First-principles data

Crystal; Space group; Theory; Remark; Magnetization M [Bohr magnetons per atom]
CaO2; I4/mmm; r2SCAN+rVV10; -; 0.00
Dy6In2C; Fm-3m, no. 225; r²SCAN; 4f moments left out; 0.00
Nb3AlB8; P6/mmm, no. 191; r²SCAN; -; 0.00
MnFe2Co8Ni; Cmm2, no. 35; HSE12; -; 2.13
Ni8PdP2; P-1, no. 2; r²SCAN; -; 0.00
YScBr4Cl2; C2/m, no. 12; r2SCAN+rVV10; -; 0.00
Y12Co6In; Im-3, no. 204; r²SCAN; -; 0.06
Sr2YCu3O6; P4/mmm, no. 123; r2SCAN+U; -; 0.00
Zr2V3Ni; R-3m, no. 166; r²SCAN; -; 0.00
Pt7RhO15Cl; R3; B3LYP; -; 0.00
Cs2VMnF6; Fm-3m, no. 225; HLE16; -; 0.20
LaBiFe2O6; R3, no. 146; r2SCAN+U; -; 0.00
Sr2Lu2O5; Pnma, no. 62; r²SCAN; -; 0.00
rock-salt MgSe; -; r2SCAN+rVV10; -; 0.00
Ce3CuSi2; Pnma, no. 62; r2SCAN+rVV10; the magnetic order is undecided; 0.26
LiUF5; I4_1/a, no. 88; r2SCAN+U; -; 0.29
RbPdF3; Pm-3m; r²SCAN; -; 0.00
CoTiF6; R-3, no. 148; r2SCAN+U; -; 0.00
InTh3Te2; Cmcm, no. 63; r2SCAN+rVV10; -; 0.00
Ni7Ge; Fm-3m; SCAN+rVV10; -; 0.49
BiSb3Te6; R-3m, no. 166; r2SCAN+rVV10; -; 0.00
LaScSiO5; C2/c; r²SCAN; -; 0.00
YInO3; Pnma, no. 62; HSE06; -; 0.00
MgFePd6; P4/mmm, no. 123; PBEsol; -; 0.51
TaRuFe4; F-43m, no. 216; HSE06; -; 2.11
RbEu(NH2)3; C2/c; r²SCAN; -; 0.63
Ca4Ir6O19; I23; r²SCAN; -; 0.00
Ni11Sb; P-3m1, no. 164; r²SCAN; -; 0.56
Ga34Ge3S35; Cm, no. 8; HSE06+D3; -; 0.00
Ni21Ge2B6; Fm-3m; r²SCAN; -; 0.05
SrCa3BiTe3; Pm-3m; r²SCAN; -; 0.00
CuAl2O4 spinel; -; B3LYP; in its own antiferromagnetic order; 0.00